[DFT (r2SCAN)] Zr2Ta4C5 (C2/m): cell volume = 277.9 Å³, number of formula units Z = 2, volume per atom = 12.63 Å³
[DFT (r2SCAN)] GeSi7 (No. 160): volume of the conventional unit cell (hexagonal axes) = 490.8 Å³, number of atoms in the cell = 24, volume per atom = 20.45 Å³
[DFT (PBE)] HfSnTi2O8 (C2): unit cell volume = 263.6 Å³, number of atoms in the cell = 24, volume per atom = 10.98 Å³
[PET-OMat-S (machine-learned potential)] ZrTi5N6 (No. 12): unit cell volume (24 atoms) = 242.1 Å³
[PET-OMat-S (machine-learned potential)] W2Cu3Zn (No. 123): unit cell volume (6 atoms) = 81.75 Å³
[PBEsol+D3] Cs2Mg2AsSb (P4mm): conventional cell volume = 189.9 Å³, number of formula units Z = 1
[DFT (r2SCAN)] Ta2FeRuAs2 (Pm): unit cell volume (24 atoms) = 390.7 Å³
[DFT (r2SCAN)] Ta2Ni3Al (No. 194): volume of the conventional unit cell (12 atoms) = 158.6 Å³, volume per atom = 13.22 Å³
[DFT (LDA)] kesterite Cu2ZnSnSe4 (I-4): unit cell volume (Z = 2) = 353.1 Å³, volume per atom = 22.07 Å³
[DFT (PBE)] La2PbSnO6 (No. 148): volume of the conventional unit cell (hexagonal axes) = 497.1 Å³, number of atoms in the cell = 30
[DFT (r2SCAN)] SrCaMg4P2As2 (No. 8): cell volume = 465.8 Å³, number of formula units Z = 2
[DFT (PBE)] Zr2CAl MAX phase: volume of the unit cell = 139.4 Å³, number of atoms in the cell = 8, volume per atom = 17.42 Å³